Crystal  Symmetry  Theory  Result
Tl$_2$CrTi$_2$S$_6$  P$\bar{1}$  DFT (r2SCAN)  electrons per atom (filled shells, Tl 6s) 1.8; band centre from the valence band top (filled shells, Tl 6s) -5.47 eV; electrons per atom (filled shells, Tl 6p) 0.9; electrons per atom (filled shells, Cr 3d) 4.7; band centre from the valence band top (filled shells, Cr 3d) -2.85 eV; electrons per atom (filled shells, Ti 3d) 2.6
Ba$_3$InO  Pm$\bar{3}$m  r²SCAN+rVV10  electrons per atom (filled shells, O 2p) 5.3; band centre from the Fermi level (filled shells, O 2p) -3.61 eV
Ca$_2$Rh$_4$Sn$_3$Ge  P$\bar{4}$m2  DFT (r2SCAN)  electrons per atom (filled shells, Ge 4s) 1.5; band centre from the Fermi level (filled shells, Ge 4s) -8.91 eV; electrons per atom (filled shells, Ge 4p) 2.9; band centre from the Fermi level (filled shells, Ge 4p) -3.34 eV
Fe2MnGa  P4/mmm  DFT (r2SCAN)  electrons per atom (filled shells, Ga 4p) 2.7; band centre from the Fermi level (filled shells, Ga 4p) -3.79 eV
Sc$_4$CoNi$_2$Pd  R$\bar{3}$m  DFT (r2SCAN)  electrons per atom (filled shells, Pd 4d) 9.3; band centre from the Fermi level (filled shells, Pd 4d) -3.97 eV
C4H12N6O4S2  C2/c  r²SCAN+rVV10  electrons per atom (filled shells, N 2p) 3.6; band centre from the valence band top (filled shells, N 2p) -5.11 eV; electrons per atom (filled shells, S 3p) 3.8; band centre from the valence band top (filled shells, S 3p) -4.17 eV
Y4PdZn3  P4/mmm  DFT (r2SCAN)  electrons per atom (filled shells, Y 4d) 2.4; band centre from the Fermi level (filled shells, Y 4d) -1.86 eV; electrons per atom (filled shells, Pd 4d) 9.3; band centre from the Fermi level (filled shells, Pd 4d) -3.35 eV; electrons per atom (filled shells, Zn 3d) 9.9; band centre from the Fermi level (filled shells, Zn 3d) -7.22 eV
Y$_6$CrGe$_2$S$_{14}$  P1  DFT (r2SCAN)  electrons per atom (filled shells, Y 4d) 1.7; electrons per atom (filled shells, Cr 3d) 4.8; band centre from the valence band top (filled shells, Cr 3d) -2.42 eV; electrons per atom (filled shells, Ge 4s) 1.2; band centre from the valence band top (filled shells, Ge 4s) -11.83 eV; electrons per atom (filled shells, Ge 4p) 2.2
KC3O4N3  C2/m  DFT (r2SCAN)  electrons per atom (filled shells, N 2p) 2.4; band centre from the valence band top (filled shells, N 2p) -6.64 eV
SrInGa3  Cmcm  DFT (r2SCAN)  electrons per atom (filled shells, In 5s) 1.1; band centre from the Fermi level (filled shells, In 5s) -5.34 eV; electrons per atom (filled shells, In 5p) 1.8; band centre from the Fermi level (filled shells, In 5p) -3.39 eV; electrons per atom (filled shells, Ga 4s) 1.1; band centre from the Fermi level (filled shells, Ga 4s) -6.71 eV
Nb$_2$V$_3$Ge  R$\bar{3}$m  DFT (r2SCAN)  electrons per atom (filled shells, Nb 4d) 4.3; band centre from the Fermi level (filled shells, Nb 4d) -1.76 eV; electrons per atom (filled shells, V 3d) 4.0; band centre from the Fermi level (filled shells, V 3d) -1.49 eV; electrons per atom (filled shells, Ge 4s) 1.3; band centre from the Fermi level (filled shells, Ge 4s) -9.71 eV
BaCu$_2$GaSe$_4$  I$\bar{4}$2m  DFT (r2SCAN)  electrons per atom (filled shells, Ba 5p) 6.0; band centre from the Fermi level (filled shells, Ba 5p) -12.47 eV; electrons per atom (filled shells, Cu 3d) 9.7; band centre from the Fermi level (filled shells, Cu 3d) -2.11 eV; electrons per atom (filled shells, Ga 4s) 1.0; band centre from the Fermi level (filled shells, Ga 4s) -7.56 eV
C$_{14}$H$_{13}$N$_5$O$_5$S  P$\bar{1}$  r²SCAN+rVV10  electrons per atom (filled shells, C 2p) 2.6; band centre from the valence band top (filled shells, C 2p) -5.68 eV; electrons per atom (filled shells, H 1s) 0.6; band centre from the valence band top (filled shells, H 1s) -6.29 eV; electrons per atom (filled shells, O 2p) 4.7; band centre from the valence band top (filled shells, O 2p) -3.89 eV
Mg$_3$GeI$_8$  R$\bar{3}$m  r²SCAN+rVV10  electrons per atom (filled shells, Ge 4s) 2.0; band centre from the valence band top (filled shells, Ge 4s) -6.37 eV; electrons per atom (filled shells, Ge 4p) 1.9; electrons per atom (filled shells, I 5p) 5.5; band centre from the valence band top (filled shells, I 5p) -2.09 eV
Bi$_2$Pd$_3$RhO$_8$  P$\bar{1}$  DFT (r2SCAN)  electrons per atom (filled shells, Rh 4d) 7.2; band centre from the Fermi level (filled shells, Rh 4d) -2.51 eV; electrons per atom (filled shells, O 2p) 4.9; band centre from the Fermi level (filled shells, O 2p) -4.20 eV
Ag$_3$Zn$_2$Ga$_3$  P$\bar{1}$  DFT (r2SCAN)  electrons per atom (filled shells, Ag 4d) 9.8; band centre from the Fermi level (filled shells, Ag 4d) -5.38 eV; electrons per atom (filled shells, Zn 3d) 10; band centre from the Fermi level (filled shells, Zn 3d) -7.83 eV; electrons per atom (filled shells, Ga 4s) 1.4; band centre from the Fermi level (filled shells, Ga 4s) -6.24 eV
C$_{12}$H$_{24}$B$_2$F$_8$Na$_5$NdO$_{21}$  R32  r²SCAN+rVV10  electrons per atom (filled shells, Nd 5d) 1.2; band centre from the valence band top (filled shells, Nd 5d) -3.55 eV; electrons per atom (filled shells, H 1s) 0.5; band centre from the valence band top (filled shells, H 1s) -5.62 eV; electrons per atom (filled shells, B 2p) 0.8; band centre from the valence band top (filled shells, B 2p) -6.29 eV
AgZnIn  P4/nmm  DFT (r2SCAN)  electrons per atom (filled shells, Ag 4d) 9.8; band centre from the Fermi level (filled shells, Ag 4d) -5.51 eV; electrons per atom (filled shells, Zn 3d) 10; band centre from the Fermi level (filled shells, Zn 3d) -7.67 eV; electrons per atom (filled shells, In 5s) 1.4; band centre from the Fermi level (filled shells, In 5s) -4.97 eV
ScV$_4$Ru$_5$  P4/mmm  DFT (r2SCAN)  electrons per atom (filled shells, Sc 3d) 1.9; band centre from the Fermi level (filled shells, Sc 3d) -2.62 eV; electrons per atom (filled shells, V 3d) 3.8; band centre from the Fermi level (filled shells, V 3d) -2.81 eV; electrons per atom (filled shells, Ru 4d) 7.3; band centre from the Fermi level (filled shells, Ru 4d) -3.38 eV
Ba$_2$Pd$_2$Ga$_3$  C2/m  DFT (r2SCAN)  electrons per atom (filled shells, Ga 4p) 2.4; band centre from the Fermi level (filled shells, Ga 4p) -2.57 eV
Sc$_3$MgZn$_8$  P3m1  DFT (r2SCAN)  electrons per atom (filled shells, Sc 3d) 2.2; band centre from the Fermi level (filled shells, Sc 3d) -1.61 eV; electrons per atom (filled shells, Zn 3d) 10; band centre from the Fermi level (filled shells, Zn 3d) -7.58 eV
Ba$_8$Bi$_3$Sb$_2$  Cmmm  r²SCAN+rVV10  electrons per atom (filled shells, Sb 5s) 1.8; band centre from the Fermi level (filled shells, Sb 5s) -8.77 eV; electrons per atom (filled shells, Sb 5p) 4.9; band centre from the Fermi level (filled shells, Sb 5p) -2.01 eV
YZnInTe$_3$  P2$_1$/m  r²SCAN+rVV10  electrons per atom (filled shells, Y 4d) 1.9; electrons per atom (filled shells, Zn 3d) 10; band centre from the valence band top (filled shells, Zn 3d) -7.63 eV; electrons per atom (filled shells, In 5s) 1.9; band centre from the valence band top (filled shells, In 5s) -3.53 eV; electrons per atom (filled shells, In 5p) 1.1
CuMgP$_2$O$_7$  P2$_1$/c  r²SCAN+U  electrons per atom (filled shells, Cu 3d) 9.2; band centre from the valence band top (filled shells, Cu 3d) -3.09 eV; electrons per atom (filled shells, P 3p) 1.1; band centre from the valence band top (filled shells, P 3p) -5.52 eV; electrons per atom (filled shells, O 2p) 5.1; band centre from the valence band top (filled shells, O 2p) -3.08 eV